Computed values

- CsK2(O2)3 (space group P6/mmm): DFT-r2SCAN smallest oxygen–oxygen separation d_min 1.33 Å, K–O nearest-neighbor distance 2.90 Å, Cs–O nearest-neighbor distance 2.93 Å
- MgCoRuSn (space group F-43m): DFT-r2SCAN Co–Sn nearest-neighbor distance 2.69 Å, Mg–Ru nearest-neighbor distance 2.69 Å
- Mg3Si2As4 (space group C2/c): DFT-r2SCAN Si–As nearest-neighbor distance 2.29 Å, Mg–As nearest-neighbor distance 2.76 Å
- Ra2CaPtO6 (space group Fm-3m): DFT-r2SCAN Pt–O nearest-neighbor distance 1.95 Å, Ca–O nearest-neighbor distance 2.28 Å, Ra–O nearest-neighbor distance 3.00 Å
- Ti5CrRu4 (space group P4/mmm): DFT-r2SCAN Ti–Ru nearest-neighbor distance 2.65 Å, Ti–Cr nearest-neighbor distance 2.67 Å
- C12H12F4I2N2 (space group P-1): r²SCAN+rVV10 C–H nearest-neighbor distance 1.09 Å, C–F nearest-neighbor distance 1.34 Å, smallest carbon–carbon separation d_min 1.39 Å, C–N nearest-neighbor distance 1.47 Å, C–I nearest-neighbor distance 2.13 Å
- Sr6Al2Bi (space group Immm): DFT-r2SCAN smallest aluminum–aluminum separation d_min 2.61 Å, Sr–Al nearest-neighbor distance 3.28 Å, Sr–Bi nearest-neighbor distance 3.53 Å
- TiTaAlC (space group P63mc): DFT-r2SCAN Ti–C nearest-neighbor distance 2.11 Å, Ta–C nearest-neighbor distance 2.18 Å, Ti–Al nearest-neighbor distance 2.85 Å
- Li5CrI8 (space group Cmmm): r²SCAN+U+rVV10 Cr–I nearest-neighbor distance 2.77 Å, Li–I nearest-neighbor distance 2.88 Å
- MgGa2S4 (space group I-42m): DFT-r2SCAN Ga–S nearest-neighbor distance 2.29 Å, Mg–S nearest-neighbor distance 2.44 Å
- RbKAl2Br8 (space group R-3): r²SCAN+rVV10 Al–Br nearest-neighbor distance 2.30 Å, K–Br nearest-neighbor distance 3.29 Å, Rb–Br nearest-neighbor distance 3.66 Å
- Fr2NaAcF6 (space group Fm-3m): DFT-r2SCAN Na–F nearest-neighbor distance 2.33 Å, Ac–F nearest-neighbor distance 2.40 Å, Fr–F nearest-neighbor distance 3.34 Å
- P2Te4O13 (space group P21/c): r²SCAN+rVV10 P–O nearest-neighbor distance 1.50 Å, Te–O nearest-neighbor distance 1.88 Å
- LiTl2BSe4 (space group I-4): r²SCAN+rVV10 B–Se nearest-neighbor distance 2.06 Å, Li–Se nearest-neighbor distance 2.62 Å, Tl–Se nearest-neighbor distance 2.72 Å
- RbCeCr2O8 (space group C2/m): r²SCAN+U Cr–O nearest-neighbor distance 1.60 Å, Ce–O nearest-neighbor distance 2.36 Å, Rb–O nearest-neighbor distance 2.95 Å
- V2OF5 (space group P1): r²SCAN+U V–O nearest-neighbor distance 1.63 Å, V–F nearest-neighbor distance 1.89 Å
- Ga2Te3 (space group I41md): r²SCAN+rVV10 Ga–Te nearest-neighbor distance 2.58 Å
- Tl2MnBr4Cl (space group P4/mmm): r²SCAN+U+rVV10 Mn–Cl nearest-neighbor distance 2.41 Å, Mn–Br nearest-neighbor distance 2.54 Å, Tl–Br nearest-neighbor distance 3.50 Å
- Tl3Ce3VSe8 (space group R-3m): r²SCAN+rVV10 V–Se nearest-neighbor distance 2.66 Å, Ce–Se nearest-neighbor distance 2.91 Å, Tl–Se nearest-neighbor distance 3.25 Å
- Cs3Sc3SnS8 (space group R-3m): r²SCAN+rVV10 Sn–S nearest-neighbor distance 2.59 Å, Sc–S nearest-neighbor distance 2.60 Å, Cs–S nearest-neighbor distance 3.43 Å
- TlMnAuCl6 (space group C2): r²SCAN+U+rVV10 Au–Cl nearest-neighbor distance 2.31 Å, Mn–Cl nearest-neighbor distance 2.38 Å, Tl–Cl nearest-neighbor distance 3.00 Å
- Hg3TiO2F6 (space group R-3m): r²SCAN+rVV10 Ti–F nearest-neighbor distance 1.87 Å, Hg–O nearest-neighbor distance 2.08 Å
- KLaSnSe4 (space group P21): r²SCAN+rVV10 Sn–Se nearest-neighbor distance 2.48 Å, La–Se nearest-neighbor distance 3.05 Å, K–Se nearest-neighbor distance 3.29 Å
- NiRuP (space group P4/nmm): DFT-r2SCAN Ru–P nearest-neighbor distance 2.27 Å, Ni–P nearest-neighbor distance 2.30 Å